Within r2SCAN+rVV10 shifted to the HSE06 gap, K3Pm2YSe6 (C2/m) is found to have a refractive index at 589 nm normal to the ab plane of 2.31, a nb(589 nm) of 2.49 and a real part of the refractive index for E ∥ a at 589 nm of 2.49.
MnCu₂O₄ (I4₁/amd) was studied in r2SCAN+U, where its energy above the ground-state hull equals 165 meV/atom and its density ρ equals 5.12 g cm⁻³.
A 2D sheet of InYI₆ (C2) (2-layer) was studied in rVV10, where its cleaving energy equals 0.26 J/m².
SnTe2Se (Cmcm) was studied in r2SCAN+rVV10, where its interband contribution to ε2 at 3 eV equals 13 and its interband contribution to ε2 at 5 eV equals 5.9.
Conduction-band electrons in Ag₃YS₃ (R3̄) was studied in r2SCAN + spin-orbit coupling, where its maximum PF/τ at 300 K equals 11 ×10¹⁰ W/(m K² s), its maximum PF/τ at 600 K equals 22 ×10¹⁰ W/(m K² s) and its maximum PF/τ at 900 K equals 31 ×10¹⁰ W/(m K² s).
Hf7SiO16 (P1) was studied in DFT (r2SCAN), where its shear modulus equals 73 GPa and its Young's modulus equals 191 GPa.
Within DFT (r2SCAN), Ir₂SrBaN₂ (P4̄m2) is found to have a Ba-site Vzz of -15.8 ×10²¹ V/m², a ηQ(Ba) of 0.00, an absolute value of eQV_zz/h at the barium nucleus of 90.0 MHz, a highest ν_NQR(Ba) of 45.0 MHz, a Sr-site Vzz of -4.26 ×10²¹ V/m² and a ηQ(Sr) of 0.00.
Within r2SCAN+D3(BJ), Hf₄SSe₇ (P3m1) is found to have a calculated Eg^dir of 1.570 eV.
Within r2SCAN+U, TiNb₃P₆O₂₄ (P1) is found to have a formation energy of -2.75 eV/atom.
ZrCu₂K₂Te₄ (C222) was studied in r2SCAN+rVV10, where its K-site Vzz equals -0.36 ×10²¹ V/m², its ηQ(K) equals 0.16, its absolute value of eQV_zz/h at the potassium nucleus equals 0.529 MHz, its highest ν_NQR(K) equals 0.266 MHz, its Zr-site Vzz equals 2.91 ×10²¹ V/m² and its ηQ(Zr) equals 0.02.
Within hybrid DFT (HSE06), Mn₂AcSr₃O₈ (Amm2) is found to have a calculated energy band gap of 0.00 eV.
Within r2SCAN+rVV10, hexagonal CdSe(112̄0) on a Ca₂ZnN₂(001) substrate is found to have a work of separation (WoS) of 0.66 J/m², a shortest film–substrate distance of 2.32 angstrom and a dipole potential step across the interface of 2.46 eV.
Zr₂SeS (P3̄m1) was studied in DFT (PBEsol), where its mean atomic volume equals 18.2 Å³/atom.
PbRuO3 (P21/m) (at 2 GPa) was studied in HSE06+D3 (remark: doubtful), where its me* equals 1.25 mₑ.
Within DFT (LDA), a substitutional Ag impurity at the In site in InN (1 in every 18 substituted) (remark: doubtful: it includes the strain energy of another functional's geometry) is found to have a ΔE_sub of 4.35 eV.
Within PET-OMat-S (machine-learned potential), AlGa₂Cu₂ (P3̄m1) is found to have a mean atomic volume of 15.3 Å³/atom.